Calculated properties

According to HSE06, SrMg5Sb4 (space group P-3m1) has a computed energy band gap of 0.87 eV.
According to HSE06, tetragonal Na4O5U (space group I4/m) (+2.25% axial strain along [001] at fixed cross-section) has a computed energy band gap of 4.12 eV.
According to HSE06+D3(BJ), rhombohedral ClHSZr (space group R3m) ([1-100] axis strained uniaxially by +1.2%) has a computed energy band gap of 2.96 eV.
At the HSE06 level, BaCoPuO6 (space group P-31c) shows a computed energy band gap of 2.49 eV.